The v$_{\mathrm{Si}}$ (q = 0) defect (site 2 of 8) in TiPt$_{4}$Pd$_{3}$Si$_{8}$ (Pm, monoclinic) (pure-element reservoirs, 32-atom supercell) was studied in PBEsol, where its defect formation energy equals 1.35 eV.
KAgMgS2 (P2/c) was studied in r2SCAN+rVV10 shifted to the HSE06 gap, where its RI (long-wavelength limit) equals 2.10, its optical permittivity ε$_{opt}$ equals 4.41, its RI at 589 nm equals 2.19, its long-wavelength Δn equals 0.057, its birefringence (λ = 589 nm) equals 0.067 and its Abbe's number equals 16.
Sr$_{2}$As$_{2}$O$_{2}$TeSe$_{2}$ (C2/m, monoclinic) was studied in r2SCAN+D3(BJ) (remark: doubtful: it includes the strain energy of another functional's geometry), where its E$_{form}$ equals -1.54 eV/atom.
IrPdPt$_{2}$ (P4/mmm, tetragonal) was studied in r2SCAN, where its saturation magnetic polarisation J$_{s}$ equals 0.16 T and its spin polarization at the Fermi level equals 6 %.